According to r²SCAN, Ir2 Sc1 Y2 in P4/mbm has an average net Bader charge per Y atom of 1.61 e, an average net Bader charge per Sc atom of 1.12 e and an average net Bader charge per Ir atom of -2.17 e.